formula & space group & method & fraction of the positive thermal expansion canceled by negative-Grüneisen modes at 300 K (PBEsol) [%] \\
\hline
elpasolite-type K2LiFeF6 & Fm-3m & GGA-PBEsol & 0.0 \\